Compound & Space group & Theory & Field gradient Vzz at Cu [10²¹ V/m²] & Asymmetry η of the gradient at Cu & Quadrupole resonance frequency of ⁶³Cu [MHz] & Quadrupole coupling of ⁶³Cu [MHz] \\
\hline
CuO₆Y₃ & C2/m, monoclinic & r2SCAN+rVV10 & -11.70 & 0.39 & 31.92 & 62.25 \\